DFT results

When Tl4Au3Rb (P4/mmm, #123) is calculated with DFT (r2SCAN), the orbital-resolved DOS at E_F for Au 5d (eV⁻¹ per Au atom) is 0.074, the orbital-resolved DOS at E_F for Tl 6s (eV⁻¹ per Tl atom) is 0.090 and the orbital-resolved DOS at E_F for Tl 6p (eV⁻¹ per Tl atom) is 0.51. When RuTi2 (I4/mmm, #139) is calculated with DFT (r2SCAN), the orbital-resolved DOS at E_F for Ti 3d (eV⁻¹ per Ti atom) is 0.97 and the orbital-resolved DOS at E_F for Ru 4d (eV⁻¹ per Ru atom) is 0.33.